Q: What does r2SCAN+rVV10 give for cubic hafnium oxide (110) on top of silicon diselenide (010)?
A: The work of interfacial separation is 0.36 J/m², the closest atomic contact across the interface is 2.83 angstrom and the interfacial dipole is 0.48 eV.

Task: estimate the r2SCAN+rVV10 result for RbCaPS4 (space group P21/m).
Answer: magnitude of the Ca quadrupole coupling constant 1.65 MHz, maximum calcium nuclear quadrupole resonance (NQR) frequency 0.331 MHz, P-site Vzz 0.21 ×10²¹ V/m² and EFG asymmetry parameter η at the P site 0.13

Q: What does r2SCAN+rVV10 give for monoclinic CsRbMgGeTe4 (space group C2)?
A: The net spin moment is 0.0 Bohr magnetons per atom.

Task: estimate the r2SCAN+rVV10 result for triclinic C13H9CdN5S5 (space group P-1).
Answer: bulk modulus K 11 GPa

Q: What does r2SCAN+U give for monoclinic La2FeGaO6 (space group P21/c) (absolute temperature 300 K)?
A: The third- to second-order force ratio F3/F2 in percent at classical thermal displacements is 14, the four-phonon percentage of the total scattering rate of heat-carrying phonons is 6 and the percentage of κ_lat carried by phonon coherences is 12.

Q: What does r²SCAN give for monoclinic K2Tl3NpO6 (space group C2/m)?
A: The distance to the convex hull is 59 meV atom⁻¹, the cohesive energy Ec is 4.27 eV per atom, the ρ_calc is 7.41 g/cc and the formation energy E_f calculated with spin–orbit coupling (SOC) is -1.818 eV per atom.

Task: estimate the optB88-vdW result for orthorhombic MgHgZnTe3 (space group Pmm2) (remark: doubtful: it includes the strain energy of another functional's geometry).
Answer: formation energy -0.5 eV per atom

Task: estimate the HSE06 result for cubic Bi3InO (space group Pm-3m) (remark: doubtful).
Answer: lowest Γ-point phonon frequency excluding acoustic modes (imaginary reported as negative) -57.93 cm⁻¹

Q: What does HSE06 give for orthorhombic Cu2SiS2Te (space group Imm2)?
A: The calculated band gap is 1.6 eV.

Task: estimate the PBEsol+SOC result for monoclinic Ca2Pt2Ga (space group C2/c).
Answer: resistivity ρ at 300 K 51 μΩ cm

Q: What does r²SCAN give for monoclinic Hf4AuSb (space group C2/m)?
A: The atomic volume is 21 Å^3/atom.

Task: estimate the r²SCAN result for cubic CaLaIrPd (space group F-43m).
Answer: Re(ε) at 633 nm -4.3 and imaginary relative permittivity (2nk) at 633 nm 17

Task: estimate the r²SCAN result for Y3RhIr2InSn2 (space group Amm2) (remark: metallic, and in good metals electrons carry most of the heat).
Answer: K/G 3.06, longitudinal sound velocity vL 4.22 km s⁻¹, shear sound velocity 2.02 km s⁻¹, average acoustic velocity 2.27 km s⁻¹, Debye temp. 245 K and minimum lattice thermal conductivity 0.60 W/(m K)

Q: What does EAM (force field) give for cubic Pt7Ni (space group Fm-3m)?
A: The lowest Γ-point phonon frequency excluding acoustic modes (imaginary reported as negative) is 68.77 cm⁻¹.

Task: estimate the r2SCAN with HSE06 band edges result for a Ca-site vacancy in hexagonal Ca3SbBO3 (space group P63/mmc) (4f (1/3, 2/3, z) with z = 0.61) (remark: further charges may be stable).
Answer: emission FWHM at 300 K for electron capture in charge state -1 0.44 eV

Task: estimate the r2SCAN+rVV10 result for cubic Ba4Bi3 (space group I-43d).
Answer: average Bader charge of Ba 1.23 e and average Bader charge of Bi -1.65 e

Task: estimate the r²SCAN result for monoclinic Cu3Te2 (space group P21/m).
Answer: ε2 at 3 eV excluding the intraband (Drude) term 11 and ε2 at 5 eV excluding the intraband (Drude) term 8.9

Task: estimate the r²SCAN result for trigonal BaPtTeO6 (space group P312) (remark: signs depend on the cell's orientation).
Answer: piezoelectric matrix element e14 (stress-charge form) -0.07 C/m² and piezoelectric matrix element e22 (stress-charge form) -0.27 C/m²

Task: estimate the r2SCAN+rVV10 result for triclinic C20H11ClN2O2 (space group P-1).
Answer: electron density-of-states effective mass 4.0 m_e, effective density of states in the conduction band at 300 K 2e+20 per cm³, energy offset of the second conduction band from the first 0.00 eV, valence-band hole effective mass 4.6 m_e, hole DOS mass mdh 4.4 m_e and NV (300 K) 2.3e+20 per cm³

Q: What does HSE06+D3 give for HgCdTe2 (space group Pnma)?
A: The Heyd–Scuseria–Ernzerhof (HSE06) bulk modulus B is 31 GPa, the shear modulus (HSE06) is 13 GPa, the elastic modulus E at the HSE06 level is 34 GPa, the average acoustic velocity is 1.47 km s⁻¹ and the minimum shear modulus is 6.7 GPa.

Q: What does r2SCAN+rVV10 give for triclinic SrMo2O5(SeO3)2 (space group P-1)?
A: The elastic modulus c11 is 58.5 GPa, the elastic modulus c12 is 16.1 GPa, the elastic modulus c13 is 26.3 GPa, the elastic modulus c22 is 147 GPa, the elastic modulus c23 is 45.7 GPa and the elastic modulus c33 is 79.4 GPa.

Q: What does r²SCAN give for monoclinic InAl2GaBAs5 (space group Cm) (+2% biaxial strain parallel to (001))?
A: The lowest Γ-point phonon frequency excluding acoustic modes (imaginary reported as negative) is 58.83 cm⁻¹.

Task: estimate the GGA-PBEsol result for triclinic Co3Nb2O8 (space group P-1) (remark: without LO-TO splitting).
Answer: highest phonon wavenumber at q = 0 (without LO–TO splitting) 760 cm⁻¹

Q: What does r²SCAN give for tetragonal Y2Ni4Ge3Sb (space group P-4m2)?
A: The Y-site Vzz is 2.85 ×10²¹ V/m², the EFG asymmetry parameter η at the Y site is 0.22, the Sb-site Vzz is -16.7 ×10²¹ V/m², the EFG asymmetry parameter η at the Sb site is 0.00, the magnitude of the Sb quadrupole coupling constant is 220 MHz and the maximum antimony nuclear quadrupole resonance (NQR) frequency is 65.9 MHz.